First-principles data

WC predicts that the (010) surface of Hg2Zn2S3Se (space group Cm) (8.0 Å film) has a calculated Eg^dir of 1.719 eV.
hybrid DFT (HSE06) gives monoclinic ordered KBr0.8I0.2 (space group C2/m) (same cell size and shape as Tl5Br4I) a calculated Eg^dir of 4.933 eV.
HSE03 gives a (10-11)-oriented surface of hexagonal SrAs2O6 (space group P6_3/mcm) (7.9 Å thick) a calculated Eg^dir of 4.749 eV.
DFT-PBEsol gives tetragonal Mg2HgZn2Se5 (space group I-4m2) a calculated Eg^dir of 0.885 eV.
revTPSS predicts that orthorhombic ordered AlP0.8As0.2 (space group Imm2) has a calculated Eg^dir of 1.416 eV.
DFT (r2SCAN) predicts that monoclinic Cs2Te5 (space group C2/m) (same cell size and shape as Rb2Te5) has a calculated Eg^dir of 0.815 eV.
HSE06+D3 predicts that GaSBr (space group C2/m) has a calculated Eg^dir of 3.524 eV.
mBJ gives tetragonal AlO (space group I4/mmm) a calculated Eg^dir of 4.785 eV.
sX-LDA gives tetragonal Cs2SrH4 (space group I4/mmm) a calculated Eg^dir of 3.128 eV.
TASK gives trigonal Hf2SnS5Se (space group P3m1) a calculated Eg^dir of 2.176 eV.
B1WC gives tetragonal ordered Ba0.8Ca0.2O (space group I4/m) a calculated Eg^dir of 3.440 eV.
DFT (r2SCAN) predicts that SrZrF6 (space group Fm-3m) has a calculated Eg^dir of 7.801 eV.
HSE06+D3 predicts that C14H12N2S4 (space group P-1) (at 2 GPa) has a calculated Eg^dir of 1.687 eV and a mh* (harmonic average over directions) of 3.653 m₀.
hybrid DFT (HSE06) predicts that monoclinic Pb2YNbO6 (space group C2/m) (+2.4% isotropic strain within the (001) plane) has a calculated Eg^dir of 3.251 eV, a total energy per atom referenced to zero strain of 9.793 meV per atom and a mean in-plane stress (negative in compression) of 4.552 GPa.
LAK predicts that trigonal Na2Mg2Si2O7 (space group P-31m) has a calculated Eg^dir of 4.996 eV.
DFT-PBEsol gives Au2AsPO8 (space group C2) (+1.2% uniaxial strain along [010]) (remark: doubtful: two programs disagree under PBEsol) a calculated Eg^dir of 1.920 eV.
DFT-PBEsol predicts that monoclinic Ga2ScAsS3 (space group Cm) has a calculated Eg^dir of 0.916 eV.
DFT (LDA) gives a (110)-oriented surface of orthorhombic ordered Cd0.5Zn0.5S (space group Pmc2_1) (3.4 Å thick) a calculated Eg^dir of 2.553 eV.
hybrid DFT (HSE06) gives tetragonal AlTaN2O (space group P4mm) (10 GPa) a calculated Eg^dir of 2.223 eV, a G_Hill of 53.89 GPa, an aggregate Young's modulus Y (VRH) of 141.2 GPa, an elastic constant C11 of 307.1 GPa, an elastic constant C12 of 114.1 GPa and an elastic constant C13 of 108.2 GPa.
evGW0@r2SCAN gives tetragonal RuO4 (space group I-42m) a calculated Eg^dir of 6.197 eV.
DFT (r2SCAN) gives monoclinic KNaZn3O4 (space group Cm) (+1.5% isotropic strain within the (001) plane) a calculated Eg^dir of 1.714 eV.
hybrid DFT (HSE06) predicts that orthorhombic Hg3PbS3Te (space group Pmn2_1) has a calculated Eg^dir of 1.435 eV and a mh* (harmonic average over directions) of 0.592 m₀.
hybrid DFT (HSE06) predicts that Pb3HgS4 (space group Pmm2) has a calculated Eg^dir of 0.930 eV.
DFT-PBEsol gives rhombohedral YAlB2O6 (space group R-3) a calculated Eg^dir of 5.577 eV.